Formula	Space group	Method	Result
potassium cadmium palladium oxide K4CdPd3O8	C2/m	r2SCAN	occupation n_3p per K atom 5.9; DOS-weighted average of E − E_VBM over occupied K 3p states -13.75 eV; occupation n_4d per Cd atom 9.9; DOS-weighted average of E − E_VBM over occupied Cd 4d states -7.66 eV; occupation n_4d per Pd atom 8.1; DOS-weighted average of E − E_VBM over occupied Pd 4d states -3.43 eV
LaZnCl5	C2/c	HSE06	calculated band-gap energy 5.95 eV